Simulation summary

wurtzite cadmium telluride [P6_3mc] by Stillinger-Weber (force field) → volume of the unit cell 135.9 Å³, number of atoms in the cell 4
CaCdAsH [P6_3mc] by optB88-vdW → cell volume 165.4 Å³, number of formula units Z 2, volume per atom 20.68 Å³
titanium(IV) nitride [Pm-3m] by r²SCAN+rVV10 → unit cell volume 70.63 Å³, number of formula units Z 1
SrZnIn2Sn [I4mm] by r²SCAN+rVV10 → unit-cell volume (10 atoms) 261.0 Å³